Calculated properties

MgAg2Ge (P4/mmm) by r²SCAN → unit-cell volume (Z = 1) 70.20 Å³
Li2Se5Sr2Th (C2/m) by HSE06 → unit-cell volume 525.0 Å³, number of formula units Z 2
MnOF2·2H2O (C2/m) by r²SCAN+rVV10 → unit-cell volume (Z = 2) 160.0 Å³
GeMg2N4Sn (Pc) by SevenNet-0 (machine-learned potential) → unit-cell volume (16 atoms) 211.3 Å³